First-principles data

When a neutral Ga vacancy in MgNi6Ga5 (space group Cmmm) (site 4j at 0 0.34 0.5, Ga-rich) is calculated with r²SCAN (remark: ends as Ni on Ga's site beside a vacancy of Ni), the formation energy is 0.91 eV. We ran r²SCAN on InIrRhZr (space group F-43m, cubic) and found that its states at the Fermi level per eV per atom of its element (Zr 4d) is 0.45, its states at the Fermi level per eV per atom of its element (Rh 4d) is 1.09, its states at the Fermi level per eV per atom of its element (Ir 5d) is 0.67, its states at the Fermi level per eV per atom of its element (In 5s) is 0.035 and its states at the Fermi level per eV per atom of its element (In 5p) is 0.28.